We ran r²SCAN on PtZn2 (Pnma) and found that its imaginary dielectric function ε_2 (interband only) at 0.5 eV is 40, its imaginary dielectric function ε_2 (interband only) at 0.75 eV is 53, its imaginary dielectric function ε_2 (interband only) at 1 eV is 40, its imaginary dielectric function ε_2 (interband only) at 1.25 eV is 30, its imaginary dielectric function ε_2 (interband only) at 1.5 eV is 31 and its imaginary dielectric function ε_2 (interband only) at 2 eV is 15.

When Cs2Sb3O(PO4)3 (P-1) is calculated with HSE06, the calculated bandgap energy is 5.1 eV.

When a defect pair of Y substituting for Hf and W substituting for Hf in HfZrO4 (Pc) (an ordered alloy) is calculated with HSE06, the spin magnetic moment in the +1 charge state is 0 Bohr magnetons, the spin magnetic moment in the 0 charge state is 1 Bohr magnetons, the spin magnetic moment in the -1 charge state is 2 Bohr magnetons and the spin magnetic moment in the -2 charge state is 3 Bohr magnetons.

When Cs3SbF6 (R3) (on the lattice of Rb3SbF6) is calculated with r²SCAN, the CBM effective mass is 1.22 m₀.